Computed values

Within PET-OMAD-S+D3(BJ) (machine-learned potential), As2S3Sb2Se3 (R3m, no. 160) is found to have a volume of the conventional unit cell (hexagonal axes) of 649.0 Å³ and a number of formula units Z of 3.
Within HSE06, Hf2Ti2Ni4Si3Ge (Cm) is found to have a cell volume V of 360.8 Å³ and a number of formula units Z of 2.